Q: What does MACE-MPA-0 (machine-learned potential) give for orthorhombic AlGaPSb [Pmm2]?
A: The volume of the unit cell (4 atoms) is 99.30 Å³.